ZnCd₃Se₄ (space group #215) | DFT-HSE06 | computed minimum direct energy gap 1.70 eV
Sc2In (space group P63/mmc), (10-10) surface, ending in ScIn over 2 Sc | DFT-r2SCAN | specific surface energy 1.40 J/m²
Sn₄Sr₃Ba₂ (space group #14) | DFT-r2SCAN | V/N 38.6 A^3/atom
Lu2SnSe (space group R-3m) | HISS | minimum optical phonon frequency ω_min at the Γ point (imaginary modes negative) 85.07 cm-1
chalcopyrite silver aluminum diselenide, uniaxially strained by +2% along [001], zero transverse strain | DFT-r2SCAN (remark: without LO-TO splitting) | highest-frequency Γ mode without LO–TO splitting 351 cm-1
orthorhombic W₂C (010) contact on cubic GaP (110) | r2SCAN+rVV10 with HSE06 band edges (remark: this method failed a lab check: a barrier's change between two metals on one substrate) | Schottky barrier height for electrons 1.33 eV | Schottky barrier height for holes 0.88 eV
PbTe (space group P63/mmc), +1% uniaxial strain along [0001] | DFT-r2SCAN | photon energy at which the absorption coefficient reaches 10 μm⁻¹ 1.766 eV | reflectivity R(λ = 589 nm) 58.98 % | optical constant n at 589 nm 6.227 | imaginary refractive index (589 nm) 2.915 | optical constant n at 193 nm 0.590 | imaginary refractive index (193 nm) 1.978; vs measured: unstrained PbTe (Fm-3m): refractive index = 5.5 (infrared)
bixbyite yttrium(III) oxide, vacancy-mediated nitrogen diffusion on the oxygen sublattice, 1+ charge state | RPA+ on r2SCAN's orbitals (remark: this method missed its lab check) | 3D migration barrier 1.59 eV
PdBaAs (space group #187) | r2SCAN+rVV10 | unscreened Drude ħω_p 4.33 eV | smallest eigenvalue of the unscreened plasma frequency tensor 1.25 eV | energy of the lowest plasmon mode 1.68 eV | onset of interband transitions 0.44 eV | extent of the optically clear region above the plasmon energy 0.00 eV | αs (opaque sample) 50 %
D022 NbPd3 (space group I4/mmm) | DFT-r2SCAN (remark: without LO-TO splitting) | highest-frequency Γ mode without LO–TO splitting 207 cm-1
Gd2GeCl2 (space group P-3m1), at 300 K | r2SCAN+rVV10 | wavenumber below which modes carry 50% of the heat in a polycrystal with 100 nm grains 61 cm-1 | wavenumber below which modes carry 90% of the heat in a polycrystal with 100 nm grains 121 cm-1
Na4WO5 (space group P-1) | DFT-r2SCAN | crystal density 4.98 g/cm3 | energy relative to the most stable decomposition products -131 meV atom⁻¹ | energy of cohesion 4.82 eV per atom
CaGdNi2Zn (space group Imm2) | DFT-r2SCAN | ρλ figure of merit along the worst transport axis 52.7 ×10⁻¹⁶ Ω m²
HfₓZr₁₋ₓSe₂ (x = 0.481) (space group #164), randomly mixed alloy | r2SCAN+rVV10 | V/N 25.4 A^3/atom
CuCo₂Hf (space group #123) | DFT-r2SCAN | unscreened Drude ħω_p 3.42 eV | smallest eigenvalue of the unscreened plasma frequency tensor 2.97 eV | energy of the lowest plasmon mode 15.93 eV | αs (opaque sample) 42 % | daylight transmission at 10 nm thickness 12 % | width of the energy range where the principal components of Re ε differ in sign 0.00 eV
Zn₆RuLa₂ (space group #12) | DFT-r2SCAN | E_form -0.29 eV per atom